According to DFT (r2SCAN), GeBrCl (P3m1, no. 156) has a density of 3.60 g cm⁻³ and an E_compound − E_competing phases of 61 meV atom⁻¹.
According to DFT (r2SCAN), Ir3NbSi4 (R3, no. 146) has a density of 11.27 g cm⁻³, an average nearest-neighbor distance ⟨d_NN⟩ of 2.390 Å, a lattice parameter a of 6.851 Å, a cell parameter along the c axis of 8.501 Å and an avg. NN distance at the Ir site (13 neighbors) of 2.787 Å.
At the DFT (r2SCAN) level, Ti2HfO6 (C2/m, no. 12) shows a density of 5.95 g cm⁻³, an E_compound − E_competing phases of 62 meV atom⁻¹ and a cohesive energy E_c of 7.06 eV atom⁻¹.
At the r2SCAN+rVV10 level, Y3C2 (P-3m1) shows a density of 4.60 g cm⁻³, a cohesive energy E_c of 6.12 eV atom⁻¹ and a DOS at E_F of 0.35 per eV per atom.
At the r2SCAN+rVV10 level, ordered HgSe0.5S0.5 (P-4m2, no. 115) shows a density of 7.80 g cm⁻³, an E_compound − E_competing phases of 38 meV atom⁻¹, a cohesive energy E_c of 2.03 eV atom⁻¹ and a DOS at E_F of 0.01 per eV per atom.
At the r2SCAN+U+rVV10 level, CrInBr7 (P-1, no. 2) shows a density of 4.61 g cm⁻³ and an E_compound − E_competing phases of 19 meV atom⁻¹.
At the r2SCAN+rVV10 level, amorphous Sn52Ga40Zn8 oxide (remark: a learned potential made the glass) shows a density of 6.191 g cm⁻³, a Young modulus of 130.025 GPa, a cation coordination number (mean) of 5.368, a bond length averaged over all bonds of 2.010 Å and a ΔE_f of -1.825 eV atom⁻¹.
At the r2SCAN+rVV10 level, SnBi2S5 (Pnma, no. 62) shows a density of 5.90 g cm⁻³, an E_compound − E_competing phases of 42 meV atom⁻¹ and a cohesive energy E_c of 3.43 eV atom⁻¹.
At the a learned potential level, amorphous 20.6Y2O3·36.1SiO2·34.8MgO·8.4Al2O3 shows a density of 3.676 g cm⁻³, a number density of atoms of 78.699 atoms/nm³ and a mean coordination number (CN) of cations of 5.128.
At the r2SCAN+rVV10 level, amorphous 75.1HfO2·10.5Al2O3·14.4SiO2 (remark: a learned potential made the glass) shows a density of 7.514 g cm⁻³, a Young modulus of 134.906 GPa, a cation coordination number (mean) of 5.662, a bond length averaged over all bonds of 2.011 Å and a ΔE_f of -3.517 eV atom⁻¹.
At the DFT (r2SCAN) level, ZrTe4 (P21/m) shows a density of 5.58 g cm⁻³, an E_compound − E_competing phases of 13 meV atom⁻¹ and a cohesive energy E_c of 3.62 eV atom⁻¹.
According to r2SCAN+rVV10, LiBiO2(OH)2 (C2/m) has a density of 5.69 g cm⁻³, an E_compound − E_competing phases of 24 meV atom⁻¹ and a cohesive energy E_c of 3.79 eV atom⁻¹.
At the r2SCAN+U level, Mo2RhScO8 (Immm, no. 71) shows a density of 5.76 g cm⁻³ and an E_compound − E_competing phases of 27 meV atom⁻¹.
According to r2SCAN+rVV10, GaBi2Te (P4/mmm) has a density of 8.42 g cm⁻³, an E_compound − E_competing phases of 208 meV atom⁻¹, a cohesive energy E_c of 2.66 eV atom⁻¹ and a DOS at E_F of 0.59 per eV per atom.
At the r2SCAN+rVV10 level, CuMg2InSe4 (Cm) shows a density of 4.48 g cm⁻³, an E_compound − E_competing phases of 45 meV atom⁻¹ and a cohesive energy E_c of 3.61 eV atom⁻¹.
According to r2SCAN+rVV10, amorphous 79.5HfO2·20.5Al2O3 (remark: a learned potential made the glass) has a density of 7.75 g cm⁻³.